Simulation summary

Task: estimate the PET-MAD-S 1.6 (machine-learned potential) result for In2 Li1 Rh1 (space group Fm$\bar{3}$m, #225).
Answer: conventional cell volume (16 atoms) 269.3 Å³ and volume per atom 16.83 Å³